Task: estimate the r²SCAN+U+rVV10 result for K4Cr3Cl10 (I4/mmm).
Answer: current spin polarisation P 100 %

Q: What does r²SCAN+rVV10 give for Hg2UF6 (P-31m)?
A: The current spin polarisation P is -7 %.